Computed values

* Pd2LaMg2 (Fmmm): SOGGA DOS within ~0.4 eV of EF 0.519 states/eV per atom
* ZnCu2SiSe2S2 (113) surface (Fmm2), terminated by Cu over S, from the bulk band edges: DFT-r2SCAN surface IP 5.17 eV
* Mo4AgB4Sb (I-42m): DFT-PBEsol cell volume per atom 12.7 A^3/atom
* NbAg3Se2S2 (Cmm2), hole transport: r²SCAN + SOC thermopower at 600 K for a doping level of 1e+18 cm⁻³ 667 μV K⁻¹, thermopower at 600 K for a doping level of 1e+19 cm⁻³ 470 μV K⁻¹, thermopower at 600 K for a doping level of 1e+20 cm⁻³ 281 μV K⁻¹, thermopower at 600 K for a doping level of 1e+21 cm⁻³ 117 μV K⁻¹